| Compound | Space group | Method | Result |
|---|---|---|---|
| Al2AsSb | R3m | DFT (PBE) | unit cell volume (hexagonal axes, 12 atoms) 322.0 Å³ |
| Ti2PtAuIn2 | P-6m2 | DFT (PBEsol) | conventional cell volume (Z = 1) 104.9 Å³ |
| delafossite palladium cobaltate | No. 166 | revPBE+D3 | volume of the conventional unit cell (hexagonal axes, Z = 3) 123.4 Å³ |
| TaGa intermetallic | No. 63 | r2SCAN meta-GGA | unit cell volume 129.4 Å³; number of atoms in the cell 8 |
| Ca2IrAgC | P4/mmm | r2SCAN meta-GGA | unit cell volume 100.9 Å³; number of atoms in the cell 5 |
| B₂O₃ (boron trioxide) | No. 199 | DFT (PBE) | cell volume V (Z = 4) 329.6 Å³ |
| ordered Sc₀.₂₅In₀.₂₅Ga₀.₂₅Al₀.₂₅N | No. 6 | PET-MAD-S 1.6 (machine-learned potential) | cell volume (8 atoms) 103.3 Å³; volume per atom 12.91 Å³ |
| SrMgDySbO₆ | No. 216 | DFT (PBE) | unit cell volume (Z = 4) 576.8 Å³ |